According to HSE06+D3, CaIn₂P₂ (space group P6₃/mmc) has a net moment of 0.00 μB/formula unit.

At the r²SCAN level, U2Re2C3 (space group C2/m) shows a magnetic moment of 0.00 μB/formula unit.

According to r2SCAN+U, CoKMn₂O₆ (space group P1̄) has a net moment per formula unit of 0.00 μB.

According to r²SCAN, NaBiMgIrO6 (space group R3) has a total magnetic moment of 0.00 μB/formula unit.

According to r2SCAN+U, CrGeO₄ (space group I4₁/a) (remark: the magnetic order is undecided) has a total spin moment per formula unit of 2.00 μB.

At the r2SCAN+rVV10 level, CeRb₃Sb₂Te₆ (space group C2/m) shows a total spin moment per formula unit of 1.00 μB.

According to r²SCAN, LiSe₂Si (space group P1̄) has a magnetic moment of 0.00 μB per formula unit.

According to r2SCAN+U, Mn₇O₈ (space group Fm3̄m) has a total magnetic moment of 3.0 μB/formula unit.

At the GGA-PBEsol level, BiO₄V (space group Pmn2₁) shows a net moment of 0.00 μB/formula unit.

According to GGA-PBE, FeNbO₆Pb₂ (space group Pmm2) (remark: another spin order may be lower) has a total moment μ_tot of 5.0 μB per formula unit.

According to HSE, NaPSr (space group P6̄2m) has a magnetic moment of 0.00 μB per formula unit.

According to r²SCAN, InMoZr₂ (space group P4/mmm) has a total moment μ_tot of 0.00 μB per formula unit.

At the r²SCAN level, CuF₄Li (space group P2₁/c) shows a total magnetic moment of 0.00 μB per formula unit.

According to r2SCAN+D4, Cl₃I (space group P1̄) has a net magnetic moment of 0.00 μB/formula unit.

According to r2SCANh, GeO₄₈Sn₁₆Zn₁₅ (space group R3) has a total spin moment of 0.00 μB/formula unit.

At the r²SCAN level, Br₄Cl₂Li₂Re (space group P1̄) (remark: not the ground state) shows a net magnetic moment of 3.00 μB/formula unit.